Calculated properties

- tungsten cobalt platinum silicide W2CoPt2Si4 (space group P3m1, #156): r2SCAN formation enthalpy 0.0 eV atom⁻¹